With r²SCAN, we obtain for ZnInF5 in C2/c a heat of formation of -2.7 eV per atom.
With r²SCAN, we obtain for Zr2FeNiSb2 in I-42d an average QTAIM atomic volume of Zr of 14.8 Å³, an average QTAIM atomic volume of Fe of 15.6 Å³, an average QTAIM atomic volume of Ni of 15.9 Å³ and an average QTAIM atomic volume of Sb of 25.9 Å³.
Calculations on Co2NiSn2 in R3m with PET-OMat-S (machine-learned potential) yield a lowest q = 0 optical phonon frequency ν_opt (minus sign if imaginary) of 88.42 cm⁻¹.
With r2SCAN+U, we obtain for CuCr3(PO4)4 in Pm (remark: may be too low, without LO-TO splitting) a highest phonon frequency ω_max of 1157 cm⁻¹.